Compound	Symmetry	Theory	Remark	Result
KNaSmNbO5	P4/nmm	DFT-r2SCAN	-	highest phonon frequency ω_max 845 1/cm; frequency of the uppermost LO branch as q → 0 845 1/cm; average phonon wavenumber 311 1/cm; first-moment Debye temperature 597 K; largest phonon band gap 40 1/cm; zero-point vibrational energy (ZPVE) 57.9 meV/atom
Mn3(P2O7)2	P-1	r²SCAN+U	has imaginary modes; may be too low, without LO-TO splitting	highest phonon frequency ω_max 1206 1/cm